DFT results

Calculations on Cd2SbAs3 in C2 (start: r²SCAN, carriers: holes) with G0W0 from r2SCAN yield a minimum directional hole effective mass (G₀W₀) of 0.18 m0, a one-shot GW effective mass of holes in the heaviest direction of 0.67 m0, an assured G0W0 hole DOS effective mass of 0.28 m0, a hole complexity factor (G0W0) of 1.1 and an assured hole complexity factor (G0W0) of 1.1.